Task: estimate the r²SCAN result for monoclinic zirconium selenite (Zr(SeO3)2) [P2_1/c].
Answer: CV at 50 K 41.4 J/(mol K), CV at 100 K 83.7 J/(mol K), CV at 200 K 139.5 J/(mol K), CV at 298 K 170.1 J/(mol K), CV at 600 K 206.1 J/(mol K) and CV at 1000 K 216.9 J/(mol K)

Q: What does r2SCAN, harmonic, at constant volume give for orthorhombic Hg2PbO4 [Pbam]?
A: The r²SCAN-calculated harmonic lattice heat capacity Cv at 298 K is 151.9 J/(mol K).

Task: estimate the r²SCAN result for Y2RhPtGa4 [Amm2].
Answer: energy above the convex hull 23 meV atom⁻¹, cohesive energy of the solid 4.77 eV/atom, Fermi-level density of states 0.49 per eV per atom, γ_band 9.36 mJ/(mol K²), density ρ 8.59 g/cm^3 and formation energy E_f calculated with spin–orbit coupling (SOC) -0.927 eV/atom

Task: estimate the PBEsol+DMFT result for cubic CuCoRu6 [Pm-3] (lattice fixed to that of Ru6CoAg).
Answer: Sommerfeld coefficient γ 58.168 mJ/(mol K²)

Task: estimate the r2SCAN+U result for monoclinic TaNiO4 [P2/c].
Answer: CV at 50 K 13.2 J/(mol K), CV at 100 K 40.2 J/(mol K), CV at 200 K 86.4 J/(mol K), CV at 298 K 111.6 J/(mol K), CV at 600 K 138.0 J/(mol K) and CV at 1000 K 145.2 J/(mol K)

Q: What does r²SCAN give for rhombohedral ZnRh4Hf3 [R-3m]?
A: The energy above the convex hull is 43 meV atom⁻¹, the cohesive energy of the solid is 6.17 eV/atom, the Fermi-level density of states is 0.79 per eV per atom, the γ_band is 14.96 mJ/(mol K²), the density ρ is 12.89 g/cm^3 and the formation energy E_f calculated with spin–orbit coupling (SOC) is -0.886 eV/atom.

Task: estimate the r²SCAN result for Ti3W [Fm-3m].
Answer: vibrational entropy at 50 K 18.8 J/(mol K), vibrational entropy at 100 K 53.2 J/(mol K), vibrational entropy at 200 K 108.4 J/(mol K), vibrational entropy at 298 K 145.2 J/(mol K), vibrational entropy at 600 K 213.2 J/(mol K) and vibrational entropy at 1000 K 263.6 J/(mol K)

Q: What does r2SCAN+rVV10 give for a-Si0.45Ba0.3B0.18La0.07O1.57 (remark: a learned potential made the glass)?
A: The vibrational entropy S_vib at 300 K is 2.35 k_B per atom and the ZPVE is 89.2 meV atom⁻¹.